Computed values

DFT-PBEsol predicts that MgAuO2 in Cmmm has a cell volume V (Z = 4) of 190.6 Å³.
DFT-r2SCAN gives PdGe2 in Pnnm a volume of the conventional unit cell of 105.5 Å³ and a number of formula units Z of 2.
DFT-PBE predicts that Ge1 Hf3 O8 in P-43m has a unit cell volume of 129.6 Å³ and a number of formula units Z of 1.
DFT-PBEsol predicts that MgTa2O6 in P42/mnm has a unit-cell volume of 205.8 Å³, a number of atoms in the cell of 18 and a volume per atom of 11.43 Å³.
DFT-PBEsol gives Ag1 Mo3 in Pm-3n a cell volume V of 123.8 Å³ and a number of atoms in the cell of 8.
PET-MAD-S 1.6 (machine-learned potential) gives C1 Si11 in Cm a cell volume V (24 atoms) of 437.9 Å³.
PET-OMAD-S (machine-learned potential) predicts that SnSiAs2 in I-42d has a volume of the unit cell of 382.6 Å³, a number of formula units Z of 4 and a volume per atom of 23.92 Å³.
DFT-PBEsol predicts that cadmium oxide in R3m has a unit-cell volume (hexagonal axes, Z = 9) of 293.7 Å³ and a volume per atom of 16.32 Å³.
DFT-r2SCAN gives Na1 S4 Sc3 in R-3m a cell volume V (hexagonal axes) of 450.7 Å³, a number of formula units Z of 3 and a volume per atom of 18.78 Å³.
GFN1-xTB (tight binding) predicts that kawazulite (Bi2Te2Se) has a unit cell volume (hexagonal axes, 15 atoms) of 426.7 Å³.
r²SCAN+U gives Fe1 O3 Sb1 in R-3 a conventional cell volume (hexagonal axes) of 479.4 Å³, a number of atoms in the cell of 30 and a volume per atom of 15.98 Å³.
PET-OMat-S (machine-learned potential) predicts that Hg3 Ni1 in Pm-3m has a cell volume of 78.10 Å³ and a number of formula units Z of 1.
DFT-PBEsol predicts that Ge1 Ni3 Se4 in Amm2 has a unit cell volume (16 atoms) of 309.9 Å³ and a volume per atom of 19.37 Å³.
DFT-PBEsol predicts that As3 B4 N1 in Pmm2 has a unit cell volume of 92.02 Å³, a number of formula units Z of 1 and a volume per atom of 11.50 Å³.
WC gives kotulskite (PdTe) in P63/mmc a volume of the unit cell of 84.25 Å³ and a number of formula units Z of 2.
DFT (LDA) predicts that zinc aluminate in Cmcm has a cell volume V (Z = 4) of 236.8 Å³ and a volume per atom of 8.456 Å³.
optB86b-vdW predicts that Al1 Bi1 Se3 in R3m has a conventional cell volume (hexagonal axes) of 374.7 Å³ and a number of formula units Z of 3.
DFT-PBE gives NaHF2 in R-3m a unit cell volume (hexagonal axes) of 150.0 Å³ and a number of atoms in the cell of 12.
MACE-MPA-0 (machine-learned potential) predicts that CaAg2 in Imma has a unit cell volume (Z = 4) of 287.9 Å³ and a volume per atom of 23.99 Å³.
DFT-r2SCAN gives Hf4 O16 Sn3 Ti1 in P1 a cell volume V (Z = 1) of 283.9 Å³.
AM05 predicts that Pb3 Se1 Te2 in Immm has a volume of the conventional unit cell (Z = 2) of 391.5 Å³.
r²SCAN+D4 gives Ac1 Br1 Te1 in Pmmn a cell volume V of 250.1 Å³ and a number of formula units Z of 2.
DFT-r2SCAN gives Al1 In5 in Cmmm a unit cell volume of 297.5 Å³, a number of formula units Z of 2 and a volume per atom of 24.80 Å³.
DFT-PBEsol gives Cs4RbAgO2Te in P4/mmm a cell volume of 330.5 Å³, a number of formula units Z of 1 and a volume per atom of 36.72 Å³.
DFT-r2SCAN predicts that Mg6 N1 Sb2 in Fm-3m has a unit-cell volume of 694.8 Å³ and a number of atoms in the cell of 36.
BEEF-vdW predicts that Ti4C2GeSn in P-6m2 has a unit cell volume of 114.2 Å³, a number of formula units Z of 1 and a volume per atom of 14.27 Å³.
PET-MAD-S 1.6 (machine-learned potential) gives Br6 Fr2 Nb1 in Fm-3m a unit cell volume of 1285 Å³, a number of formula units Z of 4 and a volume per atom of 35.69 Å³.
DFT-r2SCAN gives In3 Pd1 Rh2 Y3 in P-62m a unit cell volume of 191.8 Å³, a number of atoms in the cell of 9 and a volume per atom of 21.31 Å³.
HSEsol predicts that Se4 Si1 Sr2 in Pnma has a unit cell volume of 871.4 Å³, a number of atoms in the cell of 28 and a volume per atom of 31.12 Å³.
DFT-r2SCAN predicts that Ba7 O48 Rb1 Ru16 in P-31m has a cell volume (72 atoms) of 1081 Å³ and a volume per atom of 15.01 Å³.
DFT (LDA) predicts that ordered CuAl0.5Ga0.5S2 in I-4 has a unit-cell volume of 283.7 Å³ and a number of atoms in the cell of 16.
DFT-r2SCAN gives L21 Pd2ZrIn a cell volume V of 285.0 Å³ and a number of atoms in the cell of 16.